compound & symmetry & functional & result \\
\hline
forsterite (Mg2SiO4) & Pnma & rev-vdW-DF2 & cell volume (28 atoms) 294.3 Å³ \\
RuIn$_3$ & P4$_2$/mnm & rVV10 & volume of the conventional unit cell 378.4 Å³; number of atoms in the cell 16; volume per atom 23.65 Å³ \\
NbNBr & R$\bar{3}$m & r²SCAN+rVV10 & unit cell volume (hexagonal axes, 18 atoms) 313.9 Å³; volume per atom 17.44 Å³ \\
ScPd$_6$Sn$_2$ & P$\bar{6}$2m & hybrid DFT (HSE06) & conventional cell volume (Z = 1) 150.9 Å³ \\
Sn$_2$SiGeO$_8$ & Immm & DFT-PBEsol & volume of the unit cell (24 atoms) 248.8 Å³; volume per atom 10.37 Å³ \\
Th$_2$TcN$_3$ & Immm & DFT (r2SCAN) & unit cell volume (Z = 2) 179.0 Å³ \\
CrNbO4 & I41md & DFT-PBE & unit cell volume 265.4 Å³; number of formula units Z 4 \\
La$_2$HfN$_3$ & P$\bar{3}$m1 & DFT (r2SCAN) & unit cell volume (Z = 1) 93.66 Å³ \\
Zn$_7$In$_5$N$_8$ & P3m1 & DFT (r2SCAN) & unit cell volume 628.4 Å³; number of formula units Z 2; volume per atom 15.71 Å³ \\
LaCrC & P4/nmm & r²SCAN+rVV10 & cell volume (Z = 2) 105.5 Å³; volume per atom 17.58 Å³ \\
Mg$_5$InSn$_4$ & P4/mmm & DFT (r2SCAN) & cell volume V (Z = 1) 235.9 Å³ \\
Pd5PtGeSi2 & Amm2 & DFT (r2SCAN) & unit cell volume 264.3 Å³; number of formula units Z 2 \\
barium orthoplumbate & Pbam & DFT (r2SCAN) & unit cell volume 250.3 Å³; number of atoms in the cell 14 \\
GeIrF$_8$ & Cc & r²SCAN+rVV10 & unit cell volume 479.6 Å³; number of atoms in the cell 40 \\
PrRuSn & Pnma & DFT (r2SCAN) & conventional cell volume (12 atoms) 275.3 Å³; volume per atom 22.94 Å³ \\
Nb$_4$Zn$_3$In$_6$Si$_3$ & Pmm2 & PET-OMat-S (machine-learned potential) & volume of the conventional unit cell (Z = 1) 291.2 Å³ \\